- Ag2GaAl4 (R-3m): r2SCAN E_above_hull 31 meV/atom, cohesive energy 3.27 eV atom⁻¹, total density of states (TDOS) at E_F 0.34 per eV per atom, unrenormalised electronic heat capacity coefficient 5.60 mJ/(mol K²), mass density 5.67 g/cc
- Zr5YN6 (No. 12): r2SCAN E_above_hull 22 meV/atom, cohesive energy 7.05 eV atom⁻¹, total density of states (TDOS) at E_F 0.31 per eV per atom, unrenormalised electronic heat capacity coefficient 8.6 mJ/(mol K²), mass density 7.02 g/cc
- Zn2Y3Si4 (No. 12): r2SCAN E_above_hull 0.0 meV/atom, cohesive energy 4.50 eV atom⁻¹, total density of states (TDOS) at E_F 0.26 per eV per atom, unrenormalised electronic heat capacity coefficient 5.40 mJ/(mol K²), mass density 4.91 g/cc
- Rh3B2 (R-3c): r2SCAN E_above_hull 42 meV/atom, cohesive energy 6.07 eV atom⁻¹, total density of states (TDOS) at E_F 0.39 per eV per atom, unrenormalised electronic heat capacity coefficient 4.55 mJ/(mol K²), mass density 9.62 g/cc
- NiCoSc3 (No. 59): r2SCAN E_above_hull 92 meV/atom, cohesive energy 4.52 eV atom⁻¹, total density of states (TDOS) at E_F 0.29 per eV per atom, unrenormalised electronic heat capacity coefficient 3.45 mJ/(mol K²), mass density 4.74 g/cc
- Mo3Si4 (No. 139): r2SCAN E_above_hull 34 meV/atom, cohesive energy 5.49 eV atom⁻¹, total density of states (TDOS) at E_F 0.24 per eV per atom, unrenormalised electronic heat capacity coefficient 3.92 mJ/(mol K²), mass density 6.94 g/cc
- Ta2CoRu5B2 (P4/mbm): r2SCAN E_above_hull 0.0 meV/atom, cohesive energy 6.89 eV atom⁻¹, total density of states (TDOS) at E_F 0.43 per eV per atom, unrenormalised electronic heat capacity coefficient 10.0 mJ/(mol K²), mass density 12.48 g/cc, SOC-corrected formation energy -0.436 eV atom⁻¹
- Ir8Rh2Co (No. 12): r2SCAN E_above_hull 14 meV/atom, cohesive energy 6.60 eV atom⁻¹, total density of states (TDOS) at E_F 0.97 per eV per atom, unrenormalised electronic heat capacity coefficient 25.1 mJ/(mol K²), mass density 19.63 g/cc, SOC-corrected formation energy -0.013 eV atom⁻¹
- Hf3BSe3 (P21/m): r2SCAN E_above_hull 3 meV/atom, cohesive energy 6.04 eV atom⁻¹, total density of states (TDOS) at E_F 0.21 per eV per atom, unrenormalised electronic heat capacity coefficient 3.50 mJ/(mol K²), mass density 9.23 g/cc, SOC-corrected formation energy -1.339 eV atom⁻¹
- La4ZnGaO (Cmcm): r2SCAN E_above_hull 73 meV/atom, cohesive energy 4.38 eV atom⁻¹, total density of states (TDOS) at E_F 0.73 per eV per atom, unrenormalised electronic heat capacity coefficient 12.11 mJ/(mol K²), mass density 6.17 g/cc
- GaTaZr (No. 69): r2SCAN E_above_hull 51 meV/atom, cohesive energy 5.93 eV atom⁻¹, total density of states (TDOS) at E_F 0.42 per eV per atom, unrenormalised electronic heat capacity coefficient 2.97 mJ/(mol K²), mass density 10.36 g/cc, SOC-corrected formation energy -0.435 eV atom⁻¹
- Y2InGe2 (P4/mbm): r2SCAN E_above_hull 0.0 meV/atom, cohesive energy 4.49 eV atom⁻¹, total density of states (TDOS) at E_F 0.45 per eV per atom, unrenormalised electronic heat capacity coefficient 5.30 mJ/(mol K²), mass density 6.38 g/cc
- AlRu5Mg2P2 (No. 127): r2SCAN E_above_hull 33 meV/atom, cohesive energy 5.05 eV atom⁻¹, total density of states (TDOS) at E_F 0.56 per eV per atom, unrenormalised electronic heat capacity coefficient 13.1 mJ/(mol K²), mass density 7.50 g/cc
- Zr6PdBi2 (P-62m): r2SCAN E_above_hull 0.0 meV/atom, cohesive energy 5.23 eV atom⁻¹, total density of states (TDOS) at E_F 0.65 per eV per atom, unrenormalised electronic heat capacity coefficient 13.77 mJ/(mol K²), mass density 8.69 g/cc, SOC-corrected formation energy -0.449 eV atom⁻¹
- MnPd7Bi2As2 (I4/mmm): r2SCAN E_above_hull 53 meV/atom, cohesive energy 3.85 eV atom⁻¹, total density of states (TDOS) at E_F 0.40 per eV per atom, unrenormalised electronic heat capacity coefficient 11.3 mJ/(mol K²), mass density 9.71 g/cc, SOC-corrected formation energy -0.316 eV atom⁻¹
- Sr6CaMg5 (Cmmm): r2SCAN E_above_hull 57 meV/atom, cohesive energy 1.80 eV atom⁻¹, total density of states (TDOS) at E_F 1.03 per eV per atom, unrenormalised electronic heat capacity coefficient 29.0 mJ/(mol K²), mass density 2.45 g/cc
- In3Pd3Mg2 (No. 193): r2SCAN E_above_hull 40 meV/atom, cohesive energy 3.42 eV atom⁻¹, total density of states (TDOS) at E_F 0.22 per eV per atom, unrenormalised electronic heat capacity coefficient 4.08 mJ/(mol K²), mass density 7.98 g/cc
- NiMgAgCl6 (No. 15): r²SCAN+U E_above_hull 59 meV/atom, total density of states (TDOS) at E_F 0.08 per eV per atom, unrenormalised electronic heat capacity coefficient 1.71 mJ/(mol K²), mass density 3.46 g/cc
- Os2TbLaP2O2 (No. 99): r2SCAN (remark: 4f levels left out) E_above_hull 4 meV/atom, total density of states (TDOS) at E_F 0.19 per eV per atom, unrenormalised electronic heat capacity coefficient 3.52 mJ/(mol K²), mass density 9.65 g/cc, SOC-corrected formation energy -2.077 eV atom⁻¹
- CuNb2 (No. 69): r2SCAN E_above_hull 42 meV/atom, cohesive energy 5.55 eV atom⁻¹, total density of states (TDOS) at E_F 0.78 per eV per atom, unrenormalised electronic heat capacity coefficient 5.52 mJ/(mol K²), mass density 8.67 g/cc
- GaRh3Ca2 (No. 166): r2SCAN E_above_hull 0.0 meV/atom, cohesive energy 4.53 eV atom⁻¹, total density of states (TDOS) at E_F 0.41 per eV per atom, unrenormalised electronic heat capacity coefficient 5.76 mJ/(mol K²), mass density 7.18 g/cc
- ScSrBaO4 (No. 107): r2SCAN E_above_hull 107 meV/atom, cohesive energy 5.74 eV atom⁻¹, total density of states (TDOS) at E_F 0.52 per eV per atom, unrenormalised electronic heat capacity coefficient 8.54 mJ/(mol K²), mass density 5.01 g/cc
- BiY6Se4 (No. 63): r²SCAN+rVV10 E_above_hull 4 meV/atom, cohesive energy 5.28 eV atom⁻¹, total density of states (TDOS) at E_F 0.55 per eV per atom, unrenormalised electronic heat capacity coefficient 14.3 mJ/(mol K²), mass density 6.26 g/cc, SOC-corrected formation energy -1.688 eV atom⁻¹
- Ru2BiO7 (No. 24): r2SCAN E_above_hull 94 meV/atom, cohesive energy 4.46 eV atom⁻¹, total density of states (TDOS) at E_F 0.17 per eV per atom, unrenormalised electronic heat capacity coefficient 3.9 mJ/(mol K²), mass density 6.58 g/cc, SOC-corrected formation energy -0.939 eV atom⁻¹